First-principles data

Within r2SCAN+rVV10 with HSE06 band edges, a film of MgTi2O5(110) on InGaN2(010) [wurtzite (10-10)] is found to have a barrier height for holes going from MgTi2O5 to InGaN2 of -1.93 eV and a barrier height for electrons going from InGaN2 to MgTi2O5 of 0.927 eV.

LaCu9Ag2 (space group R-3m) was studied in r2SCAN meta-GGA (remark: metallic, and in good metals electrons carry most of the heat), where its K/G equals 2.71, its longitudinal sound velocity equals 4.47 km/s, its transverse speed of sound equals 2.22 km/s, its average acoustic velocity equals 2.49 km/s, its Debye temperature equals 305 K and its minimum lattice thermal conductivity equals 0.84 W/m·K.

Within HSE06 hybrid DFT, a N-for-As substitution complexed with an As-site vacancy in ZB GaAs (remark: N_As–v_As can rearrange into a lower defect; v_As can rearrange into a lower defect) is found to have a complex binding energy (> 0 is attractive) for N_As^{0} + V_As^{+3} → (N_As–V_As)^{+3} of 0.20 eV, a complex binding energy (> 0 is attractive) for N_As^{0} + V_As^{+1} → (N_As–V_As)^{+1} of 0.17 eV and a complex binding energy (> 0 is attractive) for N_As^{0} + V_As^{-1} → (N_As–V_As)^{-1} of 0.21 eV.

Within a learned potential, amorphous 72SiO2–28SrO (mol%) is found to have a dens. of 2.903 g/cc, an atom density of 65.812 atoms/nm³ and a mean coordination of the cations of 4.747.

Within DFT (PBEsol), spinel ZnIn2O4 is found to have a compression modulus of 150 GPa.

Within r2SCAN meta-GGA, Hf3GeCN (space group P-3m1) is found to have an energy width ΔE of the hyperbolic window of 0.00 eV and an average imaginary part of the interband relative permittivity (800–2500 nm) of 43.

Within r2SCAN with HSE06 band edges, antisite N on the Ga sublattice in ordered Ga0.25Al0.75N (space group Pmn21) (optimal growth conditions for forming the defect) is found to have a charge-state +2 formation energy (EF at the VB maximum) of 6.14 eV, a charge-state +1 formation energy (EF at the VB maximum) of 7.16 eV, a charge-state 0 formation energy (EF at the VB maximum) of 9.46 eV, a charge-state -1 formation energy (EF at the VB maximum) of 11.91 eV, a charge-state -3 formation energy (EF at the VB maximum) of 19.31 eV and a charge-state -4 formation energy (EF at the VB maximum) of 24.32 eV.

Within PET-OMAD-S (machine-learned potential), Li2ZnAsS4 (space group I-42m) is found to have a formation energy of -0.7 eV atom⁻¹.

Within r2SCAN+rVV10, Rh(110)/CoSb3(110) (remark: this method failed a lab check: work of separation) is found to have a work of separation W_sep of 3.88 J/m^2.

Within r2SCAN+rVV10, CdTc2O8 (space group P-3m1) is found to have a convex hull distance ΔE_hull of 0.0 meV/atom, an atomisation energy per atom of 4.89 eV atom⁻¹ and a crystallographic density Dx of 4.46 g/cc.

Within r2SCAN meta-GGA, MgSbF5 (space group C2/c) is found to have a compression modulus of 44 GPa.

Within PET-OMat-S (machine-learned potential), Ba3Ag3AuIn2 (space group Cm) ((100) in-plane biaxial strain of -1%) is found to have a cell volume per atom of 31 Å3/atom.

Ba2Ag2SbAs (space group P-6m2) was studied in r2SCAN+rVV10, where its DOS at EF with SOC equals 0.001 per eV per atom.

Within r2SCAN meta-GGA, Ba2LaRh (space group P4/nmm) is found to have a cell volume per atom of 44 Å3/atom.

Within r2SCAN shifted to the HSE06 gap, Na2CdPuS4 (space group P2/m) is found to have a computed onset–gap separation (E_onset − E_gap) of 0.16 eV, a photon energy hν at the 10 per micron onset of direct absorption of 2.04 eV, a direct absorption coefficient at 589 nm of 12 per μm and a theoretical maximum power conversion efficiency of a 0.5 μm thick solar cell from direct absorption of 25.5 %.

Within r2SCAN+rVV10, GdInTeSe (space group R3m) is found to have an absolute local spin moment on Gd including SOC of 6.98 μ_B.

Within r2SCAN meta-GGA, WRh5Pt2 (space group I4/mmm) is found to have an ε1 at 633 nm of -20 and an imaginary part of the relative permittivity at 633 nm of 40.

Within r2SCAN meta-GGA, CaIr4Si2 (space group P42/mnm) is found to have an average imaginary part of the interband relative permittivity (800–2500 nm) of 26.

Au3AgZn4 (space group R-3m) (+3.38% shear strain between [0001] and [11-20]) was studied in MS-B86bl, where its N(E) within ~0.2 eV of EF equals 0.234 states/eV per atom.

CB electrons in rock-salt BaO was studied in r2SCAN+SOC, where its 300 K Seebeck coefficient when doped to 1e+18 carriers per cubic centimeter equals -515 μV K⁻¹, its 300 K Seebeck coefficient when doped to 1e+19 carriers per cubic centimeter equals -319 μV K⁻¹, its 300 K Seebeck coefficient when doped to 1e+20 carriers per cubic centimeter equals -140 μV K⁻¹ and its 300 K Seebeck coefficient when doped to 1e+21 carriers per cubic centimeter equals -36 μV K⁻¹.

Within HSE06 hybrid DFT, Rb3Tl2AgCl6 (space group C2/m) is found to have a computed bandgap energy of 4.5 eV.

Within r2SCAN+D3(BJ), 1T-TiS2 (+2% [0001] uniaxial strain) is found to have an energy relative to the unstrained structure of 0.598 meV/atom and a uniaxial tensile stress (negative in compression) of 0.798 GPa.

IrSn2 (space group Fm-3m) was studied in r2SCAN meta-GGA, where its DOS at EF with SOC equals 0.42 per eV per atom.

Within PET-OMat-S (machine-learned potential), InAl3P3Sb (space group Amm2) is found to have a GH of 32.95 GPa, a Hill-averaged Young's modulus of 84.05 GPa, a VRH Poisson's ratio of 0.275, a Vickers hardness predicted by an empirical model of 4.976 GPa, a longitudinal wave speed cL in a polycrystal of 5.492 km/s and a polycrystalline transverse sound velocity of 3.059 km/s.